DFT results

r2SCAN+rVV10 gives SiTeSe (C2/m) (remark: elastically unstable) a ρ_calc of 4.41 g/cm³.
r²SCAN gives Au5Ir40W55 glass (remark: a learned potential made the glass) a volumetric mass density of 19.69 g/cm³, an average coordination number of 12.1, a mean nearest-neighbour bond distance of 2.809 Å and a formation energy per atom of 0.121 eV/atom.
PBEsol gives MgMnFe2N (P4/mmm) a ρ_calc of 6.361 g/cm³, an average nearest-neighbor distance of 2.036 Å, a lattice parameter a of 3.782 Å, a lattice parameter c of 3.740 Å and a mean Fe-site bond distance (CN = 2) of 1.891 Å.
r²SCAN predicts that Mg6Bi3As (P-3m1) has a ρ_calc of 5.38 g/cm³, a decomposition energy ΔE_d (compound minus competing phases) of 40 meV per atom and a cohesive energy (E_coh) of 2.40 eV/atom.
r2SCAN+rVV10 predicts that In0.85Ge0.15O1.575 glass (remark: a learned potential made the glass) has a volumetric mass density of 6.533 g/cm³, an elastic modulus of 106.231 GPa, a ⟨CN_cation⟩ of 5.500, a mean nearest-neighbour bond distance of 2.116 Å and a formation energy per atom of -1.785 eV/atom.
r²SCAN predicts that Ca3Ag2Ga (Cmmm) has a ρ_calc of 4.540 g/cm³, an average nearest-neighbor distance of 3.158 Å, a lattice parameter a of 5.237 Å, a b lattice parameter of 15.67 Å, a lattice parameter c of 3.616 Å and a mean Ga-site bond distance (CN = 8) of 3.166 Å.
r²SCAN predicts that Zr3Nb2MoC6 (R3m) has a ρ_calc of 7.32 g/cm³, a decomposition energy ΔE_d (compound minus competing phases) of 21 meV per atom, a cohesive energy (E_coh) of 7.50 eV/atom and a DOS at E_F of 0.32 per eV per atom.
r2SCAN+rVV10 predicts that low-temperature germanium disulfide (Fdd2) has a ρ_calc of 2.99 g/cm³, a decomposition energy ΔE_d (compound minus competing phases) of 6 meV per atom and a cohesive energy (E_coh) of 3.80 eV/atom. When it is measured, the density is 2.94 g/cm³ (orthorhombic, 287 K). When GeS2 (phase not stated) is measured, the cohesive energy is 3.63 eV per atom (heats of formation).
HSE06 gives Al8V7SiO28 (P1) a ρ_calc of 3.36 g/cm³ and a decomposition energy ΔE_d (compound minus competing phases) of 65 meV per atom.
r²SCAN predicts that Ca2ZrSnP4 (P2/m) has a ρ_calc of 3.898 g/cm³, an average nearest-neighbor distance of 2.728 Å, a lattice parameter a of 6.899 Å, a b lattice parameter of 3.859 Å, a lattice parameter c of 7.028 Å and a cell angle beta (conventional cell) of 109.5 deg.
r2SCAN+rVV10 gives amorphous Y49Hf28Ta23 oxide (remark: a learned potential made the glass) a density d of 7.22 g/cm³.
r²SCAN gives B9Co20Fe54P17 glass (remark: a learned potential made the glass) a density d of 7.24 g/cm³.
r²SCAN gives PrScSiO5 (C2/c) a ρ_calc of 4.62 g/cm³.
r2SCAN+U gives NdCuO3 (Pnma) a ρ_calc of 6.92 g/cm³ and a decomposition energy ΔE_d (compound minus competing phases) of 50 meV per atom.
r²SCAN predicts that Sc6Cu5Ge (Immm) has a ρ_calc of 5.30 g/cm³, a decomposition energy ΔE_d (compound minus competing phases) of 37 meV per atom, a cohesive energy (E_coh) of 4.33 eV/atom and a DOS at E_F of 0.62 per eV per atom.
r²SCAN gives Hf2MoSi2 (P4/mbm) a ρ_calc of 10.19 g/cm³, a decomposition energy ΔE_d (compound minus competing phases) of -25 meV per atom, a cohesive energy (E_coh) of 6.35 eV/atom and a DOS at E_F of 0.27 per eV per atom.
r2SCAN+rVV10 predicts that Ge15Sb20Se65 glass (remark: a learned potential made the glass) has a density d of 4.70 g/cm³.
r²SCAN gives Ta3WC3 (R3m) a ρ_calc of 15.07 g/cm³, a decomposition energy ΔE_d (compound minus competing phases) of 39 meV per atom, a cohesive energy (E_coh) of 8.36 eV/atom and a DOS at E_F of 0.27 per eV per atom.
r²SCAN gives LiAg23RuSb7O32 (C2) a ρ_calc of 7.49 g/cm³, a decomposition energy ΔE_d (compound minus competing phases) of 15 meV per atom and a cohesive energy (E_coh) of 3.64 eV/atom.
r²SCAN gives WFe2Ni (P4/mmm) a ρ_calc of 12.4 g/cm³.
r²SCAN gives YLu (P-6m2) (1 + 1 superlattice) a ρ_calc of 7.005 g/cm³, an average nearest-neighbor distance of 3.479 Å, a lattice parameter a of 3.596 Å, a lattice parameter c of 5.584 Å, a mean separation ⟨d⟩ between lutetium and its 12 closest neighbors of 3.538 Å and a mean separation ⟨d⟩ between yttrium and its 12 closest neighbors of 3.538 Å.
a learned potential gives La0.5Si0.5O1.75 glass a volumetric mass density of 4.556 g/cm³, a number density n of 67.670 atoms/nm³ and a ⟨CN_cation⟩ of 5.693.
r²SCAN gives Sr4AgHgSnSb (P4/mmm) a ρ_calc of 5.87 g/cm³, a decomposition energy ΔE_d (compound minus competing phases) of 50 meV per atom, a cohesive energy (E_coh) of 2.81 eV/atom and a DOS at E_F of 0.03 per eV per atom.
r2SCAN+rVV10 predicts that Sr4GeN4 (C2/c) has a ρ_calc of 4.92 g/cm³, a decomposition energy ΔE_d (compound minus competing phases) of 24 meV per atom and a cohesive energy (E_coh) of 4.28 eV/atom.
r²SCAN predicts that Sc3Ti3Ru2Al4 (I4/mmm) has a ρ_calc of 4.874 g/cm³, an average nearest-neighbor distance of 2.757 Å, a lattice parameter a of 4.536 Å, a lattice parameter c of 19.48 Å, a mean separation ⟨d⟩ between scandium and its 14 closest neighbors of 2.975 Å and a mean separation ⟨d⟩ between titanium and its 14 closest neighbors of 2.976 Å.
r2SCAN+rVV10 predicts that SbTe2 (P-3m1) has a ρ_calc of 6.56 g/cm³, a decomposition energy ΔE_d (compound minus competing phases) of 64 meV per atom, a cohesive energy (E_coh) of 2.64 eV/atom and a DOS at E_F of 0.68 per eV per atom.
r²SCAN predicts that ScFe3Rh4 (Im-3m) has a ρ_calc of 9.21 g/cm³, a decomposition energy ΔE_d (compound minus competing phases) of 28 meV per atom, a cohesive energy (E_coh) of 5.39 eV/atom and a DOS at E_F of 0.71 per eV per atom.
r²SCAN predicts that Th6NiC4 (Cmcm) has a ρ_calc of 10.79 g/cm³, a decomposition energy ΔE_d (compound minus competing phases) of 13 meV per atom, a cohesive energy (E_coh) of 6.82 eV/atom and a DOS at E_F of 0.75 per eV per atom.
r²SCAN gives La2GdO3 (Immm) a ρ_calc of 8.26 g/cm³, a decomposition energy ΔE_d (compound minus competing phases) of 67 meV per atom, a cohesive energy (E_coh) of 6.42 eV/atom and a DOS at E_F of 0.49 per eV per atom.
r²SCAN predicts that Zn2InSbO6 (R3) has a ρ_calc of 6.79 g/cm³, a decomposition energy ΔE_d (compound minus competing phases) of 13 meV per atom and a cohesive energy (E_coh) of 4.17 eV/atom.
PBEsol gives antiperovskite Mn3GaC a ρ_calc of 7.70 g/cm³, a decomposition energy ΔE_d (compound minus competing phases) of 21 meV per atom and a DOS at E_F of 0.64 per eV per atom.
r2SCAN+rVV10 gives AgAsSe3 (C2) a ρ_calc of 5.12 g/cm³, a decomposition energy ΔE_d (compound minus competing phases) of 38 meV per atom and a cohesive energy (E_coh) of 2.95 eV/atom.